Simulation summary

Within PBEsol, orthorhombic V2TaSn [Cmcm] (lattice parameters set to Ti2TaSn values) is found to have a lowest optical phonon at the zone centre (negative if imaginary) of 67.11 cm⁻¹.
tetragonal VAg3Cu2 [P4/mmm] was studied in PET-MAD-S 1.6 (machine-learned potential) (remark: not the ground state), where its lowest optical phonon at the zone centre (negative if imaginary) equals 69.03 cm⁻¹.
Within HISS, rhombohedral LuGaO3 [R-3c] is found to have a lowest optical phonon at the zone centre (negative if imaginary) of -142.7 cm⁻¹.
Within PET-OMat-S (machine-learned potential), tetragonal Ca2RhLiN [P4/mmm] is found to have a lowest optical phonon at the zone centre (negative if imaginary) of 53.68 cm⁻¹.
Within HSE06, hexagonal diplatinum silicide is found to have a lowest optical phonon at the zone centre (negative if imaginary) of 43.75 cm⁻¹.
Within HSE06, Heusler TiCu2Al (uniaxial [110] strain of -1.5%) is found to have a lowest optical phonon at the zone centre (negative if imaginary) of 145.2 cm⁻¹.
Within PET-OMat-S (machine-learned potential), rhombohedral CdAl4Sb4S [R3m] is found to have a lowest optical phonon at the zone centre (negative if imaginary) of 33.16 cm⁻¹.
Within PBEsol, orthorhombic InGa2P3 [Cmc21] (ε_biax = +2.4% in the (100) plane, all other strains zero) is found to have a lowest optical phonon at the zone centre (negative if imaginary) of 54.38 cm⁻¹.
Within r2SCAN, triclinic CuAgIn2Se2Te2 [P1] (strained +2.25% in shear between [010] and [100]) is found to have a lowest optical phonon at the zone centre (negative if imaginary) of 39.97 cm⁻¹.
YRhGe3 [I4mm] was studied in r2SCAN, where its lowest optical phonon at the zone centre (negative if imaginary) equals 87.24 cm⁻¹.
tetragonal Cu2GaAlTe4 [I-42m] was studied in r2SCAN, where its lowest optical phonon at the zone centre (negative if imaginary) equals 59.95 cm⁻¹, its mean lattice thermal conductivity at 300 K equals 12.10 W/(m K), its lattice thermal conductivity across the c axis at 300 K equals 12.93 W/(m K), its lattice thermal conductivity along the c axis at 300 K equals 10.44 W/(m K) and its mean lattice thermal conductivity at 300 K with a single isotope of each element equals 12.42 W/(m K).
Within PET-OMat-S (machine-learned potential), orthorhombic Al4PNSb2 [Amm2] is found to have a lowest optical phonon at the zone centre (negative if imaginary) of 60.23 cm⁻¹.
Within PET-MAD-S 1.6 (machine-learned potential), Ti2Rh [I4/mmm] (+1% biaxial strain in the (100) plane) is found to have a lowest optical phonon at the zone centre (negative if imaginary) of 179.1 cm⁻¹.
monoclinic SnPbGe3Si3 [Pm] (-0.8% isotropic strain within the (001) plane) was studied in SevenNet-0 (machine-learned potential), where its lowest optical phonon at the zone centre (negative if imaginary) equals 37.85 cm⁻¹.
tetragonal Ag2Rh3Zn [P4/mmm] was studied in PBEsol, where its lowest optical phonon at the zone centre (negative if imaginary) equals 73.75 cm⁻¹.
tetragonal Rh2PtIn [I4/mmm] was studied in PBEsol, where its lowest optical phonon at the zone centre (negative if imaginary) equals 121.7 cm⁻¹, its resistivity from phonons at 300 K (in the basal plane) equals 44.56 μΩ cm, its resistivity from phonons at 300 K (along c) equals 57.47 μΩ cm, its electron-phonon coupling constant λ equals 0.639 and its electrons' mean free path at 300 K equals 2.839 nm.
Within PET-MAD-S 1.6 (machine-learned potential), monoclinic HfGe2Si3N8 [Cc] is found to have a lowest optical phonon at the zone centre (negative if imaginary) of 91.23 cm⁻¹.
trigonal ordered Ga0.625Sc0.375N [P3m1] was studied in r2SCAN, where its lowest optical phonon at the zone centre (negative if imaginary) equals 43.09 cm⁻¹, its mean electronic relative permittivity equals 5.874, its long-wavelength refractive index (mean over directions) equals 2.424 and its birefringence (extraordinary less ordinary index) equals -0.022.
Within MACE-MPA-0 (machine-learned potential), tetragonal WRu2Ni [P4/mmm] (uniaxial [001] strain of +1%) is found to have a lowest optical phonon at the zone centre (negative if imaginary) of 112.5 cm⁻¹.
Within r2SCAN, monoclinic ordered CdSe0.25Te0.75 [Pm] (-1.5% isotropic strain within the (001) plane) is found to have a lowest optical phonon at the zone centre (negative if imaginary) of 26.04 cm⁻¹.
Within HSE06, orthorhombic Mg4Sc4ZnCu [Cmmm] is found to have a lowest optical phonon at the zone centre (negative if imaginary) of 59.24 cm⁻¹.
Within r2SCAN, tetragonal MgWRh2 [P4/mmm] is found to have a lowest optical phonon at the zone centre (negative if imaginary) of 134.3 cm⁻¹.
orthorhombic Cu3TaSe2Te2 [Cmm2] was studied in r2SCAN, where its lowest optical phonon at the zone centre (negative if imaginary) equals 66.50 cm⁻¹, its mean lattice thermal conductivity at 300 K equals 4.122 W/(m K) and its mean lattice thermal conductivity at 300 K with a single isotope of each element equals 4.161 W/(m K).
Within PBEsol, CdHg3SeTe3 [Amm2] is found to have a lowest optical phonon at the zone centre (negative if imaginary) of 16.13 cm⁻¹.